crystal	functional	barrier height for holes going from YAlO$_{3}$ to NaAlF$_{4}$ [eV]	barrier height for electrons going from NaAlF$_{4}$ to YAlO$_{3}$ [eV]
YAlO$_{3}$(100)/NaAlF$_{4}$(010)	r²SCAN+rVV10 with HSE06 band edges	3.19	1.26